compound & symmetry & case & functional & remark & substitution energy E_sub [eV] \\
\hline
Sc4GeTe4 & C2/m & Bi-on-Te substitution (BiTe) (4-fold site), 1-in-24 replacement & DFT (LDA) & doubtful: it includes the strain energy of another functional's geometry & 1.85 \\